Simulation summary

* Pd8SnBi2 in C2/m: DFT-r2SCAN Pd 4d contribution to N(EF) in states per eV per Pd atom 0.28, Sn 5s contribution to N(EF) in states per eV per Sn atom 0.13, Sn 5p contribution to N(EF) in states per eV per Sn atom 0.31, Bi 6s contribution to N(EF) in states per eV per Bi atom 0.067, Bi 6p contribution to N(EF) in states per eV per Bi atom 0.49
* intermetallic LaPd2ZnGa in I-4m2: DFT-r2SCAN La 5d contribution to N(EF) in states per eV per La atom 0.80, La 4f contribution to N(EF) in states per eV per La atom 0.12, Pd 4d contribution to N(EF) in states per eV per Pd atom 0.20, Zn 3d contribution to N(EF) in states per eV per Zn atom 0.008, Ga 4s contribution to N(EF) in states per eV per Ga atom 0.073, Ga 4p contribution to N(EF) in states per eV per Ga atom 0.69
* intermetallic Ba2Pd2Ga in R-3m: r2SCAN+rVV10 Ba 5d contribution to N(EF) in states per eV per Ba atom 0.65, Pd 4d contribution to N(EF) in states per eV per Pd atom 0.16, Ga 4s contribution to N(EF) in states per eV per Ga atom 0.058, Ga 4p contribution to N(EF) in states per eV per Ga atom 0.63
* intermetallic LaHfZrIr2 in I-4m2: DFT-r2SCAN La 5d contribution to N(EF) in states per eV per La atom 1.03, La 4f contribution to N(EF) in states per eV per La atom 0.073, Hf 5d contribution to N(EF) in states per eV per Hf atom 0.78, Zr 4d contribution to N(EF) in states per eV per Zr atom 0.84, Ir 5d contribution to N(EF) in states per eV per Ir atom 0.23
* ZrTi2C2 in R-3m: DFT-r2SCAN Zr 4d contribution to N(EF) in states per eV per Zr atom 0.32, Ti 3d contribution to N(EF) in states per eV per Ti atom 1.02, C 2p contribution to N(EF) in states per eV per C atom 0.083
* intermetallic LaMg4Pt2 in P42/mnm: DFT-r2SCAN La 5d contribution to N(EF) in states per eV per La atom 1.23, La 4f contribution to N(EF) in states per eV per La atom 0.093, Pt 5d contribution to N(EF) in states per eV per Pt atom 0.15
* YMg3Cu in I4mm: DFT-r2SCAN Y 4d contribution to N(EF) in states per eV per Y atom 1.44, Cu 3d contribution to N(EF) in states per eV per Cu atom 0.096
* lanthanum scandium selenide (LaScSe2) in R3m: DFT-r2SCAN La 5d contribution to N(EF) in states per eV per La atom 0.49, La 4f contribution to N(EF) in states per eV per La atom 0.12, Sc 3d contribution to N(EF) in states per eV per Sc atom 0.59, Se 4p contribution to N(EF) in states per eV per Se atom 0.028
* intermetallic BaPtSn3 in I4mm: DFT-r2SCAN Ba 5d contribution to N(EF) in states per eV per Ba atom 0.21, Pt 5d contribution to N(EF) in states per eV per Pt atom 0.21, Sn 5s contribution to N(EF) in states per eV per Sn atom 0.055, Sn 5p contribution to N(EF) in states per eV per Sn atom 0.33
* Ta6CoSn2 in P-62m: DFT-r2SCAN Ta 5d contribution to N(EF) in states per eV per Ta atom 0.59, Co 3d contribution to N(EF) in states per eV per Co atom 0.45, Sn 5s contribution to N(EF) in states per eV per Sn atom 0.008, Sn 5p contribution to N(EF) in states per eV per Sn atom 0.043
* intermetallic Y3NiAl5 in P-62m: DFT-r2SCAN Y 4d contribution to N(EF) in states per eV per Y atom 0.42, Ni 3d contribution to N(EF) in states per eV per Ni atom 0.22, Al 3p contribution to N(EF) in states per eV per Al atom 0.17
* La5IrS4 in I4/mmm: r2SCAN+rVV10 La 5d contribution to N(EF) in states per eV per La atom 0.87, La 4f contribution to N(EF) in states per eV per La atom 0.14, Ir 5d contribution to N(EF) in states per eV per Ir atom 0.22, S 3p contribution to N(EF) in states per eV per S atom 0.059
* BaSbAs in Amm2: r2SCAN+rVV10 Ba 5d contribution to N(EF) in states per eV per Ba atom 0.21, Sb 5s contribution to N(EF) in states per eV per Sb atom 0.006, Sb 5p contribution to N(EF) in states per eV per Sb atom 0.31, As 4s contribution to N(EF) in states per eV per As atom 0.028, As 4p contribution to N(EF) in states per eV per As atom 0.26
* Ag4Sb3Se8 in R-3m: r2SCAN+rVV10 Ag 4d contribution to N(EF) in states per eV per Ag atom 0.24, Sb 5s contribution to N(EF) in states per eV per Sb atom 0.40, Sb 5p contribution to N(EF) in states per eV per Sb atom 0.041, Se 4p contribution to N(EF) in states per eV per Se atom 0.81
* Sr3Zn2In3 in Cmcm: DFT-r2SCAN Sr 4d contribution to N(EF) in states per eV per Sr atom 0.63, Zn 3d contribution to N(EF) in states per eV per Zn atom 0.011, In 5s contribution to N(EF) in states per eV per In atom 0.034, In 5p contribution to N(EF) in states per eV per In atom 0.96
* intermetallic Lu5Ni2In4 in Pbam: DFT-r2SCAN Lu 5d contribution to N(EF) in states per eV per Lu atom 0.62, Lu 4f contribution to N(EF) in states per eV per Lu atom 0.002, Ni 3d contribution to N(EF) in states per eV per Ni atom 0.27, In 5s contribution to N(EF) in states per eV per In atom 0.031, In 5p contribution to N(EF) in states per eV per In atom 0.33